TiSi4C5 [I-4, no. 82] (+3.6% biaxial strain in the (001) plane) was studied in GGA-PBEsol, where its lowest q = 0 optical phonon frequency ν_opt (minus sign if imaginary) equals 283.3 cm^-1, its average ε∞ equals 10.03, its long-wavelength refractive index n∞ averaged over polarisation directions equals 3.167 and its signed birefringence (nε − nω) equals -0.065.

TlS2O6F2 [P-3, no. 147] was studied in r²SCAN+rVV10, where its electron DOS effective mass equals 14 m0, its effective DOS Nc (T = 300 K) equals 1.3e+21 per cm³, its CB1–CB2 separation within the CBM spin channel equals 4.70 eV, its hole effective mass equals 12 m0, its m*_DOS,h equals 15 m0 and its Nv at 300 K equals 1.5e+21 per cm³.

Within HSE06 with spin–orbit coupling, CB electrons in Y2Ru3Ge5 [Ibam, no. 72] is found to have a Seebeck coefficient at 300 K and a carrier concentration of 1e+18 cm⁻³ of -2 uV/K, a Seebeck coefficient at 300 K and a carrier concentration of 1e+19 cm⁻³ of -3 uV/K, a Seebeck coefficient at 300 K and a carrier concentration of 1e+20 cm⁻³ of -18 uV/K and a Seebeck coefficient at 300 K and a carrier concentration of 1e+21 cm⁻³ of -12 uV/K.

Within SCAN, NbRuIrCo [Pmmm, no. 47] is found to have an atomic volume of 13.6 A^3/atom.

TiAuGa [F-43m] was studied in WC, where its atomic volume equals 18.2 A^3/atom.

Within r²SCAN, LiMgZrAl [F-43m, no. 216] is found to have an E_f of -0.04 eV per atom.

RaMn(PO4)2 [C2/m, no. 12] was studied in r²SCAN with spin–orbit coupling, where its magnetocrystalline anisotropy K equals 0.040 MJ/m³ and its magnetocrystalline anisotropy (MCA) equals 0.040 meV per magnetic atom.

Within HSE, Mg5TeSe2S2 [I-4m2, no. 119] is found to have a theoretical Eg^dir of 2.84 eV and a bandgap calculated with spin–orbit coupling (SOC) of 2.55 eV.